According to r²SCAN, GaInSr<sub>6</sub> (space group I4/mmm) has a calculated energy gap of 0.0 eV.
At the PBEsol level, Ru<sub>2</sub>SrBaO<sub>6</sub> (space group P3m1) shows a heat of formation of -1.9 eV/atom.
At the HSE06+D3(BJ) level, C10Br22 (space group P-1) (remark: doubtful: the cells may differ in a second way, such as a distortion that only some of them made, so their differences needn't come from the stated change) shows a Hill-averaged shear modulus G<sub>H</sub> of 5.21 GPa and a Hill Young's modulus E<sub>H</sub> of 13.52 GPa.
According to r2SCAN+U, Ac<sub>3</sub>CeO<sub>6</sub> (space group R-3) has a width of the fully spin-polarized energy window below the VBM of 3.13 eV and an opposite-spin conduction band edge above the CBM of 0.03 eV.
According to r2SCAN+U, dolomite-type CaCoC<sub>2</sub>O<sub>6</sub> (T = 600 K) has a phonon frequency at which cumulative κ<sub>lat</sub> reaches 50% of the total of 81 1/cm and a phonon frequency at which cumulative κ<sub>lat</sub> reaches 90% of the total of 216 1/cm.
At the r2SCAN+rVV10 with HSE06 band edges level, the V<sub>S</sub> defect in InRb<sub>6</sub>P<sub>3</sub>S<sub>14</sub> (space group C2/c) (8f site at (0.04, 0.48, 0.13), most favorable growth conditions for the defect) (remark: From another starting structure this defect rearranged the whole cell, so a lower form exists, its energies are upper limits, and its levels may be wrong) shows an energy of defect formation with the Fermi level at the gap centre of 0.10 eV.
At the HSE12s level, Fe<sub>8</sub>PtPdCo<sub>2</sub> (space group C2/m) shows a net magnetic moment μ of 2.5 μB/atom.
At the r²SCAN level, PtSr<sub>5</sub>C<sub>2</sub>S<sub>2</sub> (space group Cmcm) shows a heat of formation of -1.1 eV/atom.
According to r²SCAN, Cu<sub>2</sub>La<sub>2</sub>O<sub>2</sub>SeS (space group P4mm) has an average electron effective mass of 0.64 m₀.
At the r2SCAN+rVV10 level, Al2Te3 (space group C2/m) shows a D<sub>calc</sub> of 4.40 g/cm3 and an E<sub>coh</sub> per atom of 3.49 eV/atom. Measurements on Al2Te3 (disordered-vacancy wurtzite type, P63mc) find a density of 4.54 g/cm³. Measurements on Al2Te3 (phase not stated) find a cohesive energy of 3.36 eV per atom (heats of formation).
According to r2SCAN+rVV10, Ag<sub>3</sub>Br<sub>2</sub>Cl<sub>3</sub> (space group Cm) has an avg. Bader charge (Ag) of 0.71 e, an avg. Bader charge (Br) of -0.35 e and an avg. Bader charge (Cl) of -0.47 e.
According to r²SCAN, Zn<sub>2</sub>MgO<sub>3</sub> (space group Cc) has a static relative permittivity of 8.
According to r²SCAN, hexavanadium tridecaoxide (space group Fmmm) has an imaginary part of the interband dielectric function averaged over 800–2500 nm of 7.0, an average C<sub>abs</sub>/V of a small sphere in water (λ = 700–1350 nm) of 6.1 μm² per μm³ and an average C<sub>abs</sub>/V of a small sphere in water (λ = 400–700 nm) of 10.5 μm² per μm³.
At the DD-RSH-CAM level, InLuB<sub>2</sub>O<sub>6</sub> (space group R-3) shows a calculated direct band gap of 8.120 eV.
At the r²SCAN level, the (101) face of indium monobismuthide (space group P4/nmm) (10.4 Å slab) shows a calculated energy gap of 0.0 eV.
According to r2SCAN+rVV10, ThPo<sub>2</sub>I<sub>2</sub> (space group C2/m) has an energy above hull (E<sub>hull</sub>) of 0.0 meV/atom, an E<sub>coh</sub> per atom of 3.88 eV/atom, a D<sub>calc</sub> of 7.29 g/cm3 and a ΔE<sub>f</sub> with SOC of -1.003 eV/atom.
According to WC, K2AlF6 (space group P-3m1) has a calculated energy gap of 0.0 eV.
According to HSE06, CrTi<sub>7</sub> (space group I4/mmm) has an atomic volume of 16 A^3/atom.
According to r2SCAN+rVV10 with HSE06 band edges, the In<sub>Cd</sub> defect in hexagonal cesium cadmium tribromide (remark: further charges may be stable) has a zero-phonon line energy E<sub>ZPL</sub> for capture of a hole by the defect with charge -1 of 2.62 eV, an E<sub>rel</sub> (h⁺ capture at q = -1) of 1.16 eV, an average phonon energy ⟨ħω⟩ for hole trapping at a defect of charge -1 of 13 meV, a Huang–Rhys factor S (lower bound, hole capture, q = -1) of 92.2, a classical barrier ΔE<sub>b</sub> for non-radiative hole capture in the -1 charge state of 0.46 eV and a photoluminescence peak energy for radiative recombination of a valence-band hole with the defect in charge state -1 of 1.46 eV.
According to HSE06, CoBe4Ga (space group F-43m) has a calculated E<sub>g</sub> (direct) of 1.02 eV and a calculated E<sub>g</sub> (with SOC) of 0.11 eV.
At the r²SCAN level, Tb3CuSnSe7 (space group P63) shows an elastic shear modulus of 25.1 GPa, a Young modulus of 65.3 GPa, a Poisson's ratio of 0.30, a D<sub>calc</sub> of 6.85 g/cm3, a hydrostatic bulk modulus of 53.6 GPa and a universal anisotropy factor A<sub>U</sub> of 0.35. When Tb3CuSnSe7 (P63) is measured, the density is 7.0319 g/cm³ (hexagonal, calculated from lattice parameters).
According to PBEsol, Si<sub>5</sub>CGe<sub>4</sub> (space group I-4m2) (pressure: 12 GPa) has an atomic volume of 17 A^3/atom.
According to r²SCAN, AmAg<sub>5</sub>Ba<sub>2</sub>S<sub>6</sub> (space group C2/m) has a first-neighbor distance r(Ag–S) of 2.40 Å, a first-neighbor distance r(Am–S) of 2.82 Å and a first-neighbor distance r(Ba–S) of 3.18 Å.
According to r2SCAN+U, CoCs<sub>2</sub>O<sub>3</sub> (space group Cmce) has an energy above hull (E<sub>hull</sub>) of 0.0 meV/atom and a D<sub>calc</sub> of 4.76 g/cm3.